Simulation summary

| Formula | Symmetry | Method | Result |
|---|---|---|---|
| Sc3Mn2PdGe3 | Amm2, orthorhombic | r2SCAN | field gradient Vzz (Mn) 1.94 ×10²¹ V/m²; field gradient's asymmetry (Mn) 0.57; quadrupole coupling size (Mn) 15.5 MHz; highest NQR line (Mn) 4.41 MHz; field gradient Vzz (Pd) 0.17 ×10²¹ V/m²; field gradient's asymmetry (Pd) 0.21 |
| CaSc3Pt8 | R3m, rhombohedral | r2SCAN | volume 17.7 Å³ per atom |